First-principles data

Within GAM, tetragonal RhCu₂In(100) surface (space group I-4m2) (d_slab = 5.8 Å) is found to have a density of states within about 0.2 eV of the Fermi level of 0.362 states/eV per atom. Within r2SCAN, tetragonal Ti₅In₄(110) surface (space group I4/mmm) (d_slab = 7.1 Å) is found to have a density of states within about 0.2 eV of the Fermi level of 1.139 states/eV per atom. ZrAl3-type Pd₃In (space group I4/mmm) (uniaxially strained by +1% along [001]) was studied in HSE06, where its density of states within about 0.2 eV of the Fermi level equals 0.139 states/eV per atom, its energy relative to the unstrained cell equals 0.413 meV/atom and its uniaxial stress, positive in tension equals 0.766 GPa. rhombohedral RhPd (space group R-3m) was studied in LDA, where its density of states within about 0.2 eV of the Fermi level equals 1.668 states/eV per atom, its mean Fermi velocity equals 3.887 10⁵ m/s, its Drude plasma energy (mean over directions) equals 7.940 eV, its Drude plasma energy (in the basal plane) equals 7.852 eV, its Drude plasma energy (along c) equals 8.114 eV and its resistivity times mean free path, ρλ (mean over directions) equals 3.881 10⁻¹⁶ Ω m². rhombohedral FeCuSe₃ (space group R-3) was studied in TASK, where its density of states within about 0.2 eV of the Fermi level equals 0.617 states/eV per atom and its largest spin moment on one atom equals 2.696 μB. orthorhombic SnGe₂ (space group Pnnm) was studied in HSE06, where its density of states within about 0.2 eV of the Fermi level equals 0.304 states/eV per atom. Within r2SCAN, orthorhombic ordered Ta₀.₅Nb₁.₅Ni (space group Amm2) (-0.8% biaxial strain parallel to (100)) is found to have a density of states within about 0.2 eV of the Fermi level of 0.798 states/eV per atom, an energy relative to the unstrained cell of 1.056 meV/atom and a mean in-plane stress, positive in tension of -1.297 GPa. Within MS2, tetragonal CdPbSe₂ (space group P4/mmm) is found to have a density of states within about 0.2 eV of the Fermi level of 0.146 states/eV per atom. Within PBEsol, ZnY2Pd3 (space group P4/mmm) (+1% biaxial strain in the (001) plane) (remark: doubtful: the k-mesh, or the interpolation on it, may be too coarse) is found to have a density of states within about 0.2 eV of the Fermi level of 0.496 states/eV per atom, an energy relative to the unstrained cell of 1.728 meV/atom and a mean in-plane stress, positive in tension of 1.693 GPa. orthorhombic Cu₅As (space group Cmmm) (using the Fe₅As cell parameters) was studied in LDA, where its density of states within about 0.2 eV of the Fermi level equals 0.272 states/eV per atom. In3Te4 (space group R-3m) was studied in LDA, where its density of states within about 0.2 eV of the Fermi level equals 0.212 states/eV per atom. orthorhombic CoSi (space group Pnma) (-2.4% biaxial strain parallel to (001)) was studied in LDA (VWN), where its density of states within about 0.2 eV of the Fermi level equals 0.462 states/eV per atom. Within HSE06, orthorhombic Pt (space group Cmcm) is found to have a density of states within about 0.2 eV of the Fermi level of 1.064 states/eV per atom and a mean Fermi velocity of 7.221 10⁵ m/s. Within WC, tetragonal CaIrSn (space group P4/nmm) (+3% biaxial strain parallel to (001)) is found to have a density of states within about 0.2 eV of the Fermi level of 0.639 states/eV per atom. Within HSE06, trigonal Cu₇Ag₂ (space group P-31m) ([0001]–[1-100] shear strain: +4.5%) is found to have a density of states within about 0.2 eV of the Fermi level of 0.203 states/eV per atom. trigonal TiMo₂Se₆ (space group P3m1) (-1% biaxial strain parallel to (0001)) was studied in rVV10, where its density of states within about 0.2 eV of the Fermi level equals 0.187 states/eV per atom, its energy relative to the unstrained cell equals 2.431 meV/atom and its mean in-plane stress, positive in tension equals -1.847 GPa. Within PBEsol, tetragonal MgPd₆Ga (space group P4/mmm) is found to have a density of states within about 0.2 eV of the Fermi level of 0.965 states/eV per atom, a shear modulus (Hill average) of 45.42 GPa, a Young's modulus (Hill average) of 125.0 GPa, an elastic constant C11 of 193.1 GPa, an elastic constant C12 of 156.0 GPa and an elastic constant C13 of 152.5 GPa. The (11-20) surface of MgZr3Rh4 (space group R-3m) (4.6 Å film) was studied in PBEsol, where its density of states within about 0.2 eV of the Fermi level equals 0.723 states/eV per atom. Within LDA, tetragonal Y₂S (space group P4/nmm) is found to have a density of states within about 0.2 eV of the Fermi level of 0.881 states/eV per atom. tetragonal TaPd₅Al₄(110) surface (space group P4/mmm) (d_slab = 6.3 Å) was studied in PBEsol, where its density of states within about 0.2 eV of the Fermi level equals 0.409 states/eV per atom. tetragonal Sc₂NiAg (space group P4/mmm) was studied in SOGGA, where its density of states within about 0.2 eV of the Fermi level equals 0.766 states/eV per atom and its mean Fermi velocity equals 4.478 10⁵ m/s. Within PBEsol, tetragonal Ba₄AgZn (space group P4/mmm) is found to have a density of states within about 0.2 eV of the Fermi level of 1.121 states/eV per atom, a shear modulus (Hill average) of 10.45 GPa, a Young's modulus (Hill average) of 25.82 GPa, an elastic constant C11 of 35.88 GPa, an elastic constant C12 of 9.66 GPa and an elastic constant C13 of 8.30 GPa. hexagonal CdYZn₄ (space group P6/mmm) was studied in HISS, where its density of states within about 0.2 eV of the Fermi level equals 0.377 states/eV per atom. Within r2SCAN+SOC, rhombohedral MgHf₂Pt₄Zn (space group R-3m) (uniaxially strained by +1.2% along [0001]) is found to have a density of states within about 0.2 eV of the Fermi level of 0.465 states/eV per atom, an energy relative to the unstrained cell of 1.182 meV/atom and a uniaxial stress, positive in tension of 1.684 GPa.